With r²SCAN+rVV10, we obtain for NbWSe4 (P-6m2, #187) a unit cell volume of 128.6 Å³, a number of formula units Z of 1 and a volume per atom of 21.43 Å³.
With B3PW91, we obtain for Hg3STe2 (Cc, #9) a unit cell volume (24 atoms) of 777.4 Å³ and a volume per atom of 32.39 Å³.
Calculations on 2H-germanium carbide with PBEsol+D3(BJ) yield a volume of the conventional unit cell of 47.56 Å³ and a number of atoms in the cell of 4.
With PET-OMAD-S (machine-learned potential), we obtain for TaVH (Cm) a conventional cell volume of 66.28 Å³, a number of atoms in the cell of 6 and a volume per atom of 11.05 Å³.
With DFT-r2SCAN, we obtain for Sn2SiTe3S (Cm) a volume of the unit cell of 509.2 Å³ and a number of formula units Z of 2.
With HSEsol, we obtain for double perovskite Cs2BiInCl6 a unit cell volume (Z = 4) of 1430 Å³.
With DFT-r2SCAN, we obtain for LiMn2O3 (Cmc2_1, #36) a unit-cell volume (24 atoms) of 276.7 Å³.
With DFT-r2SCAN, we obtain for LaAl (I4/mmm, #139) a volume of the unit cell of 434.1 Å³ and a number of formula units Z of 8.
Calculations on ZrN (zirconium(III) nitride) (P6_3/mmc, #194) with DFT (LDA) yield a volume of the unit cell (4 atoms) of 46.43 Å³.
With r²SCAN+D4, we obtain for C3H3O2Br (Cmc21) a unit cell volume of 427.7 Å³ and a number of formula units Z of 4.
Calculations on Fe6AlSi (Fm-3m, #225) with DFT-r2SCAN yield a volume of the conventional unit cell (Z = 4) of 378.6 Å³.
Calculations on LaFCl2 (P63/mmc) with PBEsol+D3(BJ) (remark: doubtful: it relaxed to a cell whose proportions differ from the given one's by over 8%) yield a conventional cell volume (Z = 2) of 174.4 Å³.
With DFT-HSE06, we obtain for Ba2PtAgN (P4/mmm, #123) a volume of the conventional unit cell of 129.5 Å³ and a number of atoms in the cell of 5.
Calculations on Ir13O26(O2) (P2/m, #10) with DFT-r2SCAN yield a unit cell volume (Z = 1) of 440.3 Å³.
Calculations on Cs2PtC2 (P-3m1) with DFT-PBE yield a unit cell volume of 150.4 Å³, a number of formula units Z of 1 and a volume per atom of 30.08 Å³.
Calculations on B2 NiAl (Pm-3m) with PET-OMat-S (machine-learned potential) yield a unit-cell volume of 24.03 Å³, a number of atoms in the cell of 2 and a volume per atom of 12.02 Å³.
Calculations on Sc3GaAl2N6 (Cm, #8) with MACE-MPA-0 (machine-learned potential) yield a volume of the conventional unit cell (24 atoms) of 302.0 Å³.
Calculations on Ag3LiCd2 (P-3m1, #164) with PET-OMat-S (machine-learned potential) yield a unit cell volume (6 atoms) of 111.7 Å³.
Calculations on Ag2LiCl2Br (P3m1, #156) with DFT-PBEsol yield a cell volume of 120.5 Å³ and a number of atoms in the cell of 6.
Calculations on cubic Na3PSe4 (I-43m) with DFT-PBEsol yield a cell volume V of 377.9 Å³ and a number of atoms in the cell of 16.
Calculations on Ag2GeS3 (Cc, #9) with DFT-PBEsol yield a volume of the unit cell (Z = 4) of 517.4 Å³ and a volume per atom of 21.56 Å³.
Calculations on Ta3Rh (Pm-3n, #223) with HISS+SOC yield a unit cell volume (Z = 2) of 134.2 Å³ and a volume per atom of 16.78 Å³.
Calculations on TlAgI2 (P4/mmm, #123) with RPBE yield a unit cell volume (Z = 1) of 146.0 Å³.
With DFT-r2SCAN, we obtain for UCuGa (P-62m, #189) a cell volume V of 165.8 Å³ and a number of atoms in the cell of 9.